Computed values

crystal	symmetry	system	method	remark	result
tetragonal InAgAu	I4mm	(110) surface, 4.5-Å-thick slab	r²SCAN	doubtful	density of states N(E) averaged over approximately EF ± 0.2 eV 0.558 states/eV per atom
hexagonal PdK2	P6/mmm	-	LAK	-	density of states N(E) averaged over approximately EF ± 0.2 eV 0.361 states/eV per atom; average Fermi velocity 6.458 10⁵ m/s
monoclinic HfNb5	C2/m	-1% axial strain in the [100] direction	GGA-PBEsol	-	density of states N(E) averaged over approximately EF ± 0.2 eV 1.516 states/eV per atom; strain energy Es 0.303 meV/atom; uniaxial tensile stress (negative in compression) -0.622 GPa
rhombohedral Pt6Co7	R-3m	(10-11) surface, 12.1-Å-thick slab	GGA-PBEsol	-	density of states N(E) averaged over approximately EF ± 0.2 eV 1.172 states/eV per atom; spin polarization near EF -72.95 %; maximum spin magnetic moment on a single atom 2.000 μB
orthorhombic AlGaZn2La	Imm2	under biaxial strain of +1% in the (001) plane, other dimensions fixed	r²SCAN	-	density of states N(E) averaged over approximately EF ± 0.2 eV 0.285 states/eV per atom; strain energy Es 1.914 meV/atom; average in-plane stress (tensile positive) 1.725 GPa
Ca3CuN2O	P4/mmm	+3% uniaxial strain along [001], other dimensions held	PBEsol+U	-	density of states N(E) averaged over approximately EF ± 0.2 eV 0.530 states/eV per atom
orthorhombic Pd2Co	Immm	(001) surface, 4.0-Å-thick slab	BEEF-vdW	-	density of states N(E) averaged over approximately EF ± 0.2 eV 1.375 states/eV per atom; spin polarization near EF -75.11 %; maximum spin magnetic moment on a single atom 2.125 μB
tetragonal GaFe2Ti3	P4/mmm	(110) surface, 6.2-Å-thick slab	optB88-vdW	-	density of states N(E) averaged over approximately EF ± 0.2 eV 0.876 states/eV per atom
MnCo4Ni4	-	(100) film, about 11 Å thick (on the ordered crystal's own axes), with Pt for the outermost Ni	vdW-DF2	-	density of states N(E) averaged over approximately EF ± 0.2 eV 1.398 states/eV per atom; spin polarization near EF -33.55 %; maximum spin magnetic moment on a single atom 2.900 μB
orthorhombic AgRu3NbTi	Amm2	-	WC	-	density of states N(E) averaged over approximately EF ± 0.2 eV 0.622 states/eV per atom
Ti4Al5	I4/mmm	(110) surface, 6.1 Å film	HSE	-	density of states N(E) averaged over approximately EF ± 0.2 eV 0.802 states/eV per atom
trigonal Ge2Ga2Te5	P-3m1	-	MN15-L	-	density of states N(E) averaged over approximately EF ± 0.2 eV 0.323 states/eV per atom
monoclinic Mo3TaZr2	P2/m	-	LAK	-	density of states N(E) averaged over approximately EF ± 0.2 eV 0.993 states/eV per atom
tetragonal PtK2RbO4	I-4m2	-	BEEF-vdW	-	density of states N(E) averaged over approximately EF ± 0.2 eV 1.543 states/eV per atom
cubic VTa3C4	Pm-3m	-	MS2	-	density of states N(E) averaged over approximately EF ± 0.2 eV 0.436 states/eV per atom